DFT results

YAlN2 (C2/m) by r²SCAN => unit cell volume (24 atoms) 297.8 Å³
Pb2ZrTiO6 (lead zirconium titanium oxide) (Pmm2) by r²SCAN => unit cell volume (10 atoms) 138.4 Å³
CuGeP2 (I-42d) by WC => unit cell volume 296.6 Å³, number of atoms in the cell 16, volume per atom 18.54 Å³
Cd3ZnSTe3 (R3m) by PET-OMat-S+D3(BJ) (machine-learned potential) => unit cell volume (hexagonal axes) 733.0 Å³, number of atoms in the cell 24, volume per atom 30.54 Å³